We ran DFT-PBEsol on KHCl2 (I4/mcm) and found that its unit cell volume is 369.5 Å³, its number of formula units Z is 4 and its volume per atom is 23.09 Å³.